Computed values

* Ag₃Zn₃InSn (Pm, monoclinic): SevenNet-0 (machine-learned potential) unit cell volume 155.9 Å³, number of atoms in the cell 8, volume per atom 19.49 Å³
* AgHgI₂ (P3m1, trigonal): DFT (PBEsol) volume of the unit cell 151.5 Å³, number of atoms in the cell 4
* Ba4TeSe3 (I4/mmm): r2SCAN+rVV10 unit cell volume 606.9 Å³, number of formula units Z 2
* Cu₂GeO₃ (Cm, monoclinic): DFT (PBEsol) conventional cell volume (24 atoms) 270.9 Å³, volume per atom 11.29 Å³
* Ge3SnO8 (Cmmm): PET-OMat-S (machine-learned potential) cell volume 251.1 Å³, number of formula units Z 2
* In₇Ga₅ (Pmm2, orthorhombic): DFT (r2SCAN) cell volume V 274.7 Å³, number of atoms in the cell 12, volume per atom 22.89 Å³
* CdHfZn (I4mm, tetragonal): PET-OMat-S (machine-learned potential) cell volume V 115.2 Å³, number of formula units Z 2
* Au₅Al (Cmmm, orthorhombic): hybrid DFT (HSE06) volume of the conventional unit cell 204.8 Å³, number of formula units Z 2
* Ta₂VMn₃ (P6₃/mmc, hexagonal): SevenNet-0 (machine-learned potential) cell volume V (Z = 2) 165.1 Å³
* AlNb₄N₅ (P6₃/mmc, hexagonal): DFT (r2SCAN) conventional cell volume 206.0 Å³, number of atoms in the cell 20, volume per atom 10.30 Å³
* CaLa₂NbO₆ (P2₁/c, monoclinic): DFT (PBEsol) cell volume V (Z = 2) 276.6 Å³
* ZnAl₃ (Pm3̄m, cubic): DFT (r2SCAN) volume of the conventional unit cell (4 atoms) 62.72 Å³
* Rh₂In₃ (P3̄m1, trigonal): HSE03 cell volume V (5 atoms) 95.69 Å³
* VMoP₂ (P3m1, trigonal): DFT (PBEsol) volume of the unit cell 216.6 Å³, number of atoms in the cell 16
* LiCaGe₂ (Pnma, orthorhombic): DFT (r2SCAN) cell volume 335.8 Å³, number of atoms in the cell 16
* LaCuSe2 (P21/c): DFT (r2SCAN) volume of the conventional unit cell 373.9 Å³, number of atoms in the cell 16, volume per atom 23.37 Å³
* KInS₂ (R3̄m, rhombohedral): SevenNet-l3i5 (machine-learned potential) cell volume V (hexagonal axes, 12 atoms) 295.1 Å³
* La₄N₂O₃ (Pnnm, orthorhombic): DFT (PBE) cell volume V (18 atoms) 318.9 Å³
* HfTa2N (P4/nmm): SCAN+rVV10 unit cell volume 117.5 Å³, number of formula units Z 2
* LaCoC (P2₁/c, monoclinic): DFT (LDA) unit cell volume 179.2 Å³, number of atoms in the cell 12
* calcium digermanide (I4/mmm, tetragonal): DFT (PBEsol) unit cell volume (6 atoms) 140.9 Å³
* BaSrSn3O8 (Cm): DFT (r2SCAN) unit cell volume (Z = 2) 406.8 Å³
* Li₃LaSb₂ (P3̄m1, trigonal): DFT (r2SCAN) unit-cell volume 139.4 Å³, number of atoms in the cell 6
* MnRhSi (Pnma, orthorhombic): DFT (r2SCAN) unit cell volume 166.8 Å³, number of formula units Z 4, volume per atom 13.90 Å³